First-principles data

Q: What does MACE-MPA-0 (machine-learned potential) give for Ca5MnSe6 (C2/m)?
A: The formation energy is -1.74 eV per atom.

Task: estimate the r²SCAN result for AgAlO4Si (I-4) (at 300 K).
Answer: lattice thermal conductivity (a) 4.2 W/(m K), lattice thermal conductivity (b) 4.2 W/(m K) and lattice thermal conductivity (c) 3.7 W/(m K)